Calculated properties

- NaInO (F-43m): PBE volume of the unit cell 230.1 Å³, number of formula units Z 4
- PbAs2S2Te2 (R-3m): LDA unit cell volume (hexagonal axes) 522.0 Å³, number of formula units Z 3
- θ-CuAl2 (I4/mcm): r2SCAN cell volume V 172.8 Å³, number of formula units Z 4
- C15H19IN2O2S (P-1): r2SCAN+rVV10 cell volume V 806.4 Å³, number of formula units Z 2